Calculated properties

When tetragonal Cu2BeGeS4 (I-42m) is calculated with HSE06, the unit cell volume is 277.4 Å³ and the number of formula units Z is 2.

We ran r2SCAN+rVV10 on SnSe (I4mm) and found that its unit cell volume is 107.7 Å³ and its number of formula units Z is 2.

When orthorhombic InPS3 (Immm) is calculated with PET-OMat-S (machine-learned potential), the unit cell volume (Z = 4) is 536.5 Å³.

When SrGaGe (P63/mmc) is calculated with r2SCAN, the unit cell volume is 148.7 Å³ and the number of formula units Z is 2.

We ran r2SCAN on KInSe2 (Pbca) and found that its unit cell volume is 2091 Å³ and its number of formula units Z is 16.

We ran rev-vdW-DF2 on hexagonal Ga2NP (P-6m2) and found that its unit cell volume is 81.09 Å³, its number of atoms in the cell is 4 and its volume per atom is 20.27 Å³.

When cubic Zr3Ni3C (Fd-3m) is calculated with PBE, the unit cell volume (112 atoms) is 1644 Å³.

When orthorhombic Ag2InTe3 (Imm2) is calculated with r2SCAN+rVV10, the unit cell volume is 387.6 Å³ and the number of formula units Z is 2.

We ran r2SCAN on orthorhombic YZrAl2 (Pmmm) and found that its unit cell volume is 84.92 Å³, its number of atoms in the cell is 4 and its volume per atom is 21.23 Å³.

We ran r2SCAN on orthorhombic FePd5Cu6 (Immm) and found that its unit cell volume (24 atoms) is 314.6 Å³.

When LuMn2Sb2 (P-3m1) is calculated with HSE06, the unit cell volume (Z = 1) is 124.3 Å³.

When orthorhombic In2GaAsSb2 (Imm2) is calculated with LDA, the unit cell volume is 354.0 Å³, the number of atoms in the cell is 12 and the volume per atom is 29.50 Å³.

We ran MACE-MPA-0 (machine-learned potential) on monoclinic SrMg2NiF8 (P2/m) and found that its unit cell volume is 160.5 Å³ and its number of formula units Z is 1.

We ran MACE-MPA-0 (machine-learned potential) on hexagonal Ru2PdPtSi2 (P-6m2) and found that its unit cell volume (6 atoms) is 82.35 Å³.

When monoclinic InScGaAl2N5 (Cm) is calculated with r2SCAN, the unit cell volume is 245.8 Å³ and the number of formula units Z is 2.

We ran OFR2 on body-centered cubic silver and found that its unit cell volume (2 atoms) is 33.81 Å³ and its volume per atom is 16.91 Å³.